DFT results

NbNaKOF5 [Pna2_1] was studied in r2SCAN, where its hydrostatic charge constant (dh) equals 3.5 pC/N, its maximum shear-mode piezoelectric charge coefficient equals 9.0 pC/N and its largest squared coupling factor of the thickness-shear mode equals 1.6 %.